DFT results

compound & space group & case & method & result \\
\hline
In$_5$GaSe$_6$ & Cm & +1% biaxial strain in the (001) plane & HSE06+D3 & maximum first-shell bond length around selenium 2.667 Å; out-of-plane strain ε$_⊥$ for the (001) orientation -0.743 % \\
SnSe & Fmm2 & at 3 GPa & rVV10 & maximum first-shell bond length around selenium 2.992 Å; relative change in volume ΔV/V$_0$ -8.130 % \\